Formula & Symmetry & System & Method & Average nearest-neighbor distance ⟨dNN⟩ [Å] & ⟨d⟩ from the Cs site to its 18 NNs [Å] \\
\hline
CsAg2AuS2 & C2/c & fixed RbAg2AuS2 cell & DFT-r2SCAN & 2.557 & 3.926 \\